Computed values

| Formula | Symmetry | Functional | net magnetisation without the 4f contribution [μB per formula unit] |
|---|---|---|---|
| BaCoDy₂O₅ | Immm, no. 71 | r2SCAN+U | 0.00 |
| Cu₂O₅Pr₂ | Pbam, no. 55 | r2SCAN+U | 0.00 |
| Ba₃HoO₉Pu₂ | P3̄m1, no. 164 | DFT-r2SCAN | 0.00 |